{"formula": "NiCo", "sg": "Fd-3m, No. 227", "xc": "rev-vdW-DF2", "net magnetic moment [μB per formula unit]": 2.21}
{"formula": "IrBiBa2O6", "sg": "P-1, No. 2", "xc": "r2SCAN meta-GGA", "magnetic moment [μB per formula unit]": 0.00}
{"formula": "Rb2SnI2Br4", "sg": "I4/m", "xc": "r²SCAN+rVV10", "magnetic moment per formula unit [μB]": 0.00}
{"formula": "MnMo2Fe", "sg": "F-43m, No. 216", "xc": "HSE06 hybrid DFT", "remark": "another spin order may be lower", "total spin moment [μB/formula unit]": 7.04}
{"formula": "In5RhCe", "sg": "P4/mmm, No. 123", "xc": "r2SCAN meta-GGA", "total spin moment [μB per formula unit]": 0.00}
{"formula": "Al4Fe3Mn", "sg": "P4/mmm, No. 123", "xc": "DFT (PBEsol)", "net magnetic moment [μB/formula unit]": 3.85}
{"formula": "scheelite scandium vanadate", "xc": "r2SCAN meta-GGA", "magnetic moment per formula unit [μB]": 0.00}
{"formula": "Ba4CoNbO8", "sg": "Cmmm", "xc": "r2SCAN meta-GGA", "net magnetic moment [μB per formula unit]": 0.00}
{"formula": "PbLiF3", "sg": "P4mm, No. 99", "xc": "r2SCAN meta-GGA", "net magnetic moment [μB/formula unit]": 0.00}
{"formula": "Th5Ge3B", "sg": "P63/mcm, No. 193", "xc": "r2SCAN meta-GGA", "magnetic moment [μB per formula unit]": 0.00}
{"formula": "MnLaTeO6", "sg": "C2/c, No. 15", "xc": "r²SCAN+U", "total spin moment [μB/formula unit]": 4.00}
{"formula": "Sc5O", "sg": "C2/c, No. 15", "xc": "r2SCAN meta-GGA", "remark": "the magnetic order is undecided", "net magnetic moment [μB/formula unit]": 0.80}
{"formula": "NaDyTi2O6", "sg": "P21/m", "xc": "r2SCAN meta-GGA", "remark": "4f moments left out", "total magnetic moment [μB per formula unit]": 0.00}
{"formula": "Ga11FeSe30", "sg": "P1, No. 1", "xc": "r²SCAN+rVV10", "net magnetic moment [μB/formula unit]": 0.00}
{"formula": "RuMnNb2", "sg": "Fm-3m, No. 225", "xc": "r2SCAN meta-GGA", "magnetic moment per formula unit [μB]": 0.00}
{"formula": "CoFeZr", "sg": "Imma, No. 74", "xc": "GAM", "magnetic moment [μB per formula unit]": 3.04}
{"formula": "BiLa2O2", "sg": "Cmcm, No. 63", "xc": "r²SCAN+rVV10", "magnetic moment [μB per formula unit]": 0.00}
{"formula": "Ga3Ba4Si", "sg": "Pmm2, No. 25", "xc": "r2SCAN meta-GGA", "total spin moment [μB per formula unit]": 0.00}
{"formula": "Sn2Au15Sr2", "sg": "R-3m, No. 166", "xc": "r2SCAN meta-GGA", "magnetic moment [μB/formula unit]": 0.00}
{"formula": "ZrPtO4", "sg": "Cmmm, No. 65", "xc": "r2SCAN meta-GGA", "total spin moment [μB per formula unit]": 0.00}
{"formula": "Pd2CuBe3", "sg": "P4/mmm", "xc": "r2SCAN meta-GGA", "total magnetic moment per formula unit [μB]": 0.00}
{"formula": "Ni8Cu3", "sg": "C2/m", "xc": "DFT (PBEsol)", "remark": "another spin order may be lower", "magnetic moment per formula unit [μB]": 3.98}
{"formula": "Al4Co5Ge", "sg": "P4/mmm, No. 123", "xc": "r2SCAN meta-GGA", "remark": "the magnetic order is undecided", "magnetic moment [μB per formula unit]": 0.00}
{"formula": "Ga8Ag3CuV2Zr2", "sg": "Fmm2, No. 42", "xc": "HSE06 hybrid DFT", "remark": "another spin order may be lower", "magnetic moment [μB per formula unit]": 5.24}
{"formula": "CsCoFeO4", "sg": "Pna21", "xc": "HSE06 hybrid DFT", "net magnetisation per formula unit [μ_B]": 0.00}
{"formula": "Cd3Mg12PbTe16", "sg": "I-43m, No. 217", "xc": "HSEsol", "net magnetic moment [μB/formula unit]": 0.00}
{"formula": "Li2FeInO4", "sg": "Pm", "xc": "r2SCAN meta-GGA", "total spin moment [μB per formula unit]": 0.00}
{"formula": "RbIn2SbO6", "sg": "R-3", "xc": "r2SCAN meta-GGA", "total magnetic moment per formula unit [μB]": 0.00}
{"formula": "Au2Ti", "sg": "I4/mmm, No. 139", "xc": "HSE06 hybrid DFT", "remark": "other calculations of this phase find no net moment", "total magnetic moment [μB/formula unit]": 0.81}
{"formula": "AgTi", "sg": "Pm-3m, No. 221", "xc": "HSE06 hybrid DFT", "remark": "another spin order may be lower", "net moment per formula unit [μB]": 1.27}
{"formula": "yttrium oxybromide", "sg": "C2/m, No. 12", "xc": "r2SCAN meta-GGA", "net magnetic moment [μB per formula unit]": 0.00}
{"formula": "Al4NiCs2Si2", "sg": "Ccce, No. 68", "xc": "r²SCAN+rVV10", "total magnetic moment per formula unit [μB]": 0.00}